Simulation summary

r2SCAN+rVV10 predicts that amorphous (HfO₂)₀.₇₅(La₂O₃)₀.₂₀₆(Sc₂O₃)₀.₀₄₄ (remark: a learned potential made the glass) has a dens. of 7.844 g/cc, a Young's modulus of 117.264 GPa, a cation coordination number (mean) of 6.384, a mean nearest-neighbour bond distance of 2.240 Å and a formation energy relative to the pure elements of -3.752 eV atom⁻¹. r2SCAN gives cubic Fe₆GaGe in Fm3̄m a crystallographic density D_x of 8.16 g/cc, an energy relative to competing phases of -2 meV/atom, a cohesive energy E_c of 4.44 eV atom⁻¹ and a DOS at E_F of 0.43 per eV per atom. HSE06+D3 predicts that rhombohedral Bi₄Se₃ in R3̄m has a crystallographic density D_x of 8.87 g/cc and an energy relative to competing phases of 6 meV/atom. r2SCAN gives cubic HfMnCo₂ in Fm3̄m a crystallographic density D_x of 10.62 g/cc, an energy relative to competing phases of -32 meV/atom, a cohesive energy E_c of 5.11 eV atom⁻¹ and a DOS at E_F of 0.38 per eV per atom. r2SCAN+rVV10 gives Zr2In2Si3Te in P21/m a crystallographic density D_x of 6.00 g/cc, a cohesive energy E_c of 4.85 eV atom⁻¹ and a DOS at E_F of 0.26 per eV per atom. r2SCAN+rVV10 gives orthorhombic PbTiSe₃ in Pnma a crystallographic density D_x of 6.65 g/cc, an energy relative to competing phases of 37 meV/atom and a cohesive energy E_c of 4.24 eV atom⁻¹. r2SCAN+rVV10 predicts that amorphous Ge18Sb11Si10Te61 (remark: a learned potential made the glass) has a dens. of 5.255 g/cc, a Young's modulus of 21.254 GPa, a mean coordination number ⟨r⟩ of 2.750, a mean nearest-neighbour bond distance of 2.701 Å and a formation energy relative to the pure elements of 0.021 eV atom⁻¹. PBEsol predicts that tetragonal La₂Pt₄AgGa₃ in P4̄m2 has a crystallographic density D_x of 11.86 g/cc, a mean nearest-neighbour (NN) spacing of 2.654 Å and an average bond length from Pt to its 4 closest atoms of 2.583 Å. r2SCAN+U+rVV10 gives TiAsO3 in C2 a crystallographic density D_x of 4.24 g/cc, an energy relative to competing phases of 73 meV/atom and a DOS at E_F of 0.01 per eV per atom. r2SCAN+D3(BJ) gives TiWSSe3 in P3m1 a crystallographic density D_x of 6.755 g/cc, a mean nearest-neighbour (NN) spacing of 2.498 Å, a unit-cell parameter a of 3.347 Å, a c-axis length of 12.68 Å and an avg. NN distance at the W site (6 neighbors) of 2.538 Å. r2SCAN+rVV10 gives monoclinic AgPSe₃F₆ in C2/m a crystallographic density D_x of 4.58 g/cc. HSE06 predicts that trigonal PbCd₂S₃ in P3m1 has a crystallographic density D_x of 5.123 g/cc, a mean nearest-neighbour (NN) spacing of 2.595 Å, a unit-cell parameter a of 4.215 Å, a c-axis length of 22.25 Å and a mean first-shell distance at the S site of 2.619 Å.